Calculated properties

Crystal & Space group & Theory & Result \\
\hline
BaRhPd2In4 & R-3m & r²SCAN & distance to the convex hull 38 meV atom⁻¹; cohesion energy 3.74 eV per atom; total density of states (TDOS) at E$_{F}$ 0.40 per eV per atom; bare Sommerfeld coefficient 7.52 mJ/(mol K²); density 8.15 g cm⁻³ \\
Sc3CoSi2 & Pnma & r²SCAN & distance to the convex hull 62 meV atom⁻¹; cohesion energy 5.06 eV per atom; total density of states (TDOS) at E$_{F}$ 0.48 per eV per atom; bare Sommerfeld coefficient 6.78 mJ/(mol K²); density 3.90 g cm⁻³ \\
Y$_{6}$Sb$_{3}$As$_{2}$Se & C2/m, monoclinic & r²SCAN+rVV10 & distance to the convex hull 24 meV atom⁻¹; cohesion energy 5.27 eV per atom; total density of states (TDOS) at E$_{F}$ 0.18 per eV per atom; bare Sommerfeld coefficient 5.0 mJ/(mol K²); density 5.82 g cm⁻³; spin-orbit-corrected formation energy per atom -1.666 eV per atom \\
ordered LaIn$_{0.5}$Ga$_{1.5}$ & Fmmm, orthorhombic & r²SCAN & distance to the convex hull 27 meV atom⁻¹; cohesion energy 3.88 eV per atom; total density of states (TDOS) at E$_{F}$ 0.46 per eV per atom; bare Sommerfeld coefficient 3.24 mJ/(mol K²); density 6.56 g cm⁻³ \\
Rh$_{2}$AuZn$_{8}$ & C2/m, monoclinic & r²SCAN & distance to the convex hull 51 meV atom⁻¹; cohesion energy 2.65 eV per atom; total density of states (TDOS) at E$_{F}$ 0.22 per eV per atom; bare Sommerfeld coefficient 5.7 mJ/(mol K²); density 9.84 g cm⁻³; spin-orbit-corrected formation energy per atom -0.286 eV per atom \\
TiPdAu$_{6}$ & C2/m, monoclinic & r²SCAN & distance to the convex hull 38 meV atom⁻¹; cohesion energy 3.87 eV per atom; total density of states (TDOS) at E$_{F}$ 0.51 per eV per atom; bare Sommerfeld coefficient 9.60 mJ/(mol K²); density 16.43 g cm⁻³; spin-orbit-corrected formation energy per atom -0.224 eV per atom \\
Bi3Te2Se & P-3m1 & r²SCAN+rVV10 & distance to the convex hull 1 meV atom⁻¹; cohesion energy 2.84 eV per atom; total density of states (TDOS) at E$_{F}$ 0.04 per eV per atom; bare Sommerfeld coefficient 0.54 mJ/(mol K²); density 7.98 g cm⁻³; spin-orbit-corrected formation energy per atom -0.223 eV per atom \\
MgNi6Al5 & Immm & r²SCAN & distance to the convex hull 6 meV atom⁻¹; cohesion energy 4.55 eV per atom; total density of states (TDOS) at E$_{F}$ 0.43 per eV per atom; bare Sommerfeld coefficient 12.2 mJ/(mol K²); density 5.89 g cm⁻³ \\
YPd8In2 & C2/m & r²SCAN & distance to the convex hull 70 meV atom⁻¹; cohesion energy 4.38 eV per atom; total density of states (TDOS) at E$_{F}$ 0.43 per eV per atom; bare Sommerfeld coefficient 11.0 mJ/(mol K²); density 10.58 g cm⁻³ \\
La$_{6}$NiAs$_{2}$ & P$\bar{6}$2m, hexagonal & r²SCAN+rVV10 & distance to the convex hull 52 meV atom⁻¹; cohesion energy 4.88 eV per atom; total density of states (TDOS) at E$_{F}$ 0.95 per eV per atom; bare Sommerfeld coefficient 20.16 mJ/(mol K²); density 6.99 g cm⁻³ \\
Ni2Nb9S6 & P-62m & r²SCAN & distance to the convex hull 0.0 meV atom⁻¹; cohesion energy 5.89 eV per atom; total density of states (TDOS) at E$_{F}$ 0.39 per eV per atom; bare Sommerfeld coefficient 15.5 mJ/(mol K²); density 6.17 g cm⁻³ \\
GeTaS2 & P63/mmc & r²SCAN & distance to the convex hull 130 meV atom⁻¹; cohesion energy 5.21 eV per atom; total density of states (TDOS) at E$_{F}$ 0.30 per eV per atom; bare Sommerfeld coefficient 2.80 mJ/(mol K²); density 6.76 g cm⁻³; spin-orbit-corrected formation energy per atom -0.767 eV per atom \\
VPd$_{12}$Cu$_{3}$ & P4/mmm, tetragonal & r²SCAN & distance to the convex hull 21 meV atom⁻¹; cohesion energy 4.22 eV per atom; total density of states (TDOS) at E$_{F}$ 0.98 per eV per atom; bare Sommerfeld coefficient 37.0 mJ/(mol K²); density 11.08 g cm⁻³ \\
ZrVRh$_{6}$ & P4/mmm, tetragonal & r²SCAN & distance to the convex hull 3 meV atom⁻¹; cohesion energy 5.95 eV per atom; total density of states (TDOS) at E$_{F}$ 0.61 per eV per atom; bare Sommerfeld coefficient 11.44 mJ/(mol K²); density 11.02 g cm⁻³ \\
Sr$_{4}$CaPd$_{2}$ & Ima2, orthorhombic & r²SCAN & distance to the convex hull 86 meV atom⁻¹; cohesion energy 2.83 eV per atom; total density of states (TDOS) at E$_{F}$ 0.54 per eV per atom; bare Sommerfeld coefficient 8.89 mJ/(mol K²); density 3.73 g cm⁻³ \\
La$_{2}$FePdGe$_{4}$ & Amm2, orthorhombic & r²SCAN & distance to the convex hull 34 meV atom⁻¹; cohesion energy 4.73 eV per atom; total density of states (TDOS) at E$_{F}$ 0.39 per eV per atom; bare Sommerfeld coefficient 7.36 mJ/(mol K²); density 7.32 g cm⁻³ \\
La$_{3}$NiRh$_{2}$Sn$_{3}$ & P$\bar{6}$2m, hexagonal & r²SCAN & distance to the convex hull 0.0 meV atom⁻¹; cohesion energy 4.97 eV per atom; total density of states (TDOS) at E$_{F}$ 0.51 per eV per atom; bare Sommerfeld coefficient 10.80 mJ/(mol K²); density 8.45 g cm⁻³; spin-orbit-corrected formation energy per atom -0.848 eV per atom \\
ordered Zr$_{0.5}$Ti$_{0.5}$Nb & P4mm, tetragonal & r²SCAN & distance to the convex hull 50 meV atom⁻¹; cohesion energy 5.76 eV per atom; total density of states (TDOS) at E$_{F}$ 1.33 per eV per atom; bare Sommerfeld coefficient 6.26 mJ/(mol K²); density 7.01 g cm⁻³ \\
Gd$_{3}$GaO & Pm$\bar{3}$m, cubic & r²SCAN & distance to the convex hull 55 meV atom⁻¹; cohesion energy 5.03 eV per atom; total density of states (TDOS) at E$_{F}$ 0.41 per eV per atom; bare Sommerfeld coefficient 4.90 mJ/(mol K²); density 8.61 g cm⁻³ \\
La$_{6}$Sn$_{3}$N$_{2}$ & I4/mmm, tetragonal & r²SCAN & distance to the convex hull 0.0 meV atom⁻¹; cohesion energy 5.06 eV per atom; total density of states (TDOS) at E$_{F}$ 0.14 per eV per atom; bare Sommerfeld coefficient 3.6 mJ/(mol K²); density 6.13 g cm⁻³; spin-orbit-corrected formation energy per atom -1.161 eV per atom \\
AgSn2GeSe4 & P2/m & r²SCAN & distance to the convex hull 59 meV atom⁻¹; cohesion energy 3.21 eV per atom; total density of states (TDOS) at E$_{F}$ 0.29 per eV per atom; bare Sommerfeld coefficient 5.44 mJ/(mol K²); density 6.39 g cm⁻³; spin-orbit-corrected formation energy per atom -0.285 eV per atom \\
Fe$_{13}$Ge$_{3}$ & Amm2, orthorhombic & r²SCAN & distance to the convex hull 57 meV atom⁻¹; cohesion energy 4.53 eV per atom; total density of states (TDOS) at E$_{F}$ 0.56 per eV per atom; bare Sommerfeld coefficient 21.1 mJ/(mol K²); density 8.02 g cm⁻³ \\
RuRhPt$_{6}$ & C2/m, monoclinic & r²SCAN & distance to the convex hull 16 meV atom⁻¹; cohesion energy 5.73 eV per atom; total density of states (TDOS) at E$_{F}$ 1.31 per eV per atom; bare Sommerfeld coefficient 24.72 mJ/(mol K²); density 19.12 g cm⁻³; spin-orbit-corrected formation energy per atom -0.005 eV per atom \\
EuRuGeSi & P2$_{1}$/m, monoclinic & r²SCAN & distance to the convex hull 0.0 meV atom⁻¹; cohesion energy 5.03 eV per atom; total density of states (TDOS) at E$_{F}$ 0.62 per eV per atom; bare Sommerfeld coefficient 5.84 mJ/(mol K²); density 7.70 g cm⁻³ \\
Tb3NiSi2 & Pnma & r²SCAN & distance to the convex hull 0.0 meV atom⁻¹; total density of states (TDOS) at E$_{F}$ 0.39 per eV per atom; bare Sommerfeld coefficient 5.58 mJ/(mol K²); density 7.46 g cm⁻³; total magnetic moment without the 4f contribution 0.90 μB per formula unit \\
YScAl$_{2}$ & P4/mmm, tetragonal & r²SCAN & distance to the convex hull 69 meV atom⁻¹; cohesion energy 4.25 eV per atom; total density of states (TDOS) at E$_{F}$ 0.36 per eV per atom; bare Sommerfeld coefficient 3.44 mJ/(mol K²); density 3.65 g cm⁻³ \\
Ba$_{2}$Pt$_{3}$Ga & Pmm2, orthorhombic & r²SCAN & distance to the convex hull 75 meV atom⁻¹; cohesion energy 4.83 eV per atom; total density of states (TDOS) at E$_{F}$ 0.50 per eV per atom; bare Sommerfeld coefficient 7.02 mJ/(mol K²); density 9.82 g cm⁻³; spin-orbit-corrected formation energy per atom -0.793 eV per atom \\
K3CeTh2Se6 & C2/m & r²SCAN+rVV10 & distance to the convex hull 45 meV atom⁻¹; cohesion energy 4.86 eV per atom; total density of states (TDOS) at E$_{F}$ 0.73 per eV per atom; bare Sommerfeld coefficient 20.8 mJ/(mol K²); density 5.49 g cm⁻³; spin-orbit-corrected formation energy per atom -1.852 eV per atom \\
Sc$_{2}$MoIr$_{5}$B$_{2}$ & P4/mbm, tetragonal & r²SCAN & distance to the convex hull 87 meV atom⁻¹; cohesion energy 6.88 eV per atom; total density of states (TDOS) at E$_{F}$ 0.45 per eV per atom; bare Sommerfeld coefficient 10.6 mJ/(mol K²); density 14.07 g cm⁻³; spin-orbit-corrected formation energy per atom -0.696 eV per atom \\
Er2Rh3Si & R-3m & r²SCAN & distance to the convex hull 10 meV atom⁻¹; total density of states (TDOS) at E$_{F}$ 0.49 per eV per atom; bare Sommerfeld coefficient 6.90 mJ/(mol K²); density 11.05 g cm⁻³ \\
Rb3AgCu2Cl8 & P-3m1 & r²SCAN+rVV10 & distance to the convex hull 53 meV atom⁻¹; cohesion energy 3.15 eV per atom; total density of states (TDOS) at E$_{F}$ 0.42 per eV per atom; bare Sommerfeld coefficient 14.0 mJ/(mol K²); density 3.38 g cm⁻³ \\
Ti$_{2}$NbGa$_{2}$ & P4/mbm, tetragonal & r²SCAN & distance to the convex hull 60 meV atom⁻¹; cohesion energy 4.73 eV per atom; total density of states (TDOS) at E$_{F}$ 0.92 per eV per atom; bare Sommerfeld coefficient 10.85 mJ/(mol K²); density 6.67 g cm⁻³ \\